Simulation summary

When Ca2Au2In [P4/mbm] is calculated with r2SCAN meta-GGA, the formation energy is -0.77 eV/atom. When YI2F [Immm] is calculated with r²SCAN+rVV10, the formation energy is -2.55 eV/atom. We ran r2SCAN meta-GGA on Ca3AgGa2 [Cmmm] and found that its mean Bader charge (Ca) is 1.32 e, its mean Bader charge (Ag) is -1.28 e and its mean Bader charge (Ga) is -1.33 e. We ran HSE06 hybrid DFT on a Vac_Ag center in Ag2GaInS4 [I-4] (2c site (0, 0.5, 0.25)) and found that its transition level above valence band (0/-1) is 0.10 eV and its transition level below conduction band (0/-1) is 1.73 eV. When AlCNSi [P3m1] is calculated with r2SCAN meta-GGA, the formation energy is -0.93 eV/atom. When Sn2VW [P-3m1] is calculated with r2SCAN meta-GGA, the formation energy is 0.01 eV/atom. When LiO6OsY2 [P21/c] is calculated with r2SCAN meta-GGA, the mean Bader basin volume (Li) is 2.9 Å³, the mean Bader basin volume (Y) is 12.1 Å³, the mean Bader basin volume (Os) is 10.5 Å³ and the mean Bader basin volume (O) is 12.7 Å³. We ran r²SCAN+rVV10 on AsCaCl6Tl [P312] and found that its electron density of states mass is 6.6 m_e, its effective density of conduction states at 300 K is 4.3e+20 per cm³, its distance to the next conduction band is 0.00 eV, its hole mass is 1.2 m_e, its hole density of states mass is 1.2 m_e and its effective density of valence states at 300 K is 3.2e+19 per cm³.